DFT results

We ran HSE06 hybrid DFT on substitutional F on the O site in DyMoO4Cl (C2/m) (crystallographic position 8j, x/a = 0.2, y/b = 0.31, z/c = 0.15) (remark: 4f levels left out) and found that its ε(0/1+) − E_v is 2.49 eV and its E_c − ε(0/1+) is 1.31 eV.